{"compound": "(NH4)2SrFe(CN)6", "space_group": "P21/c", "method": "HSE06", "calculated minimum direct band gap [eV]": 5.96, "calculated SOC-corrected band gap [eV]": 5.90}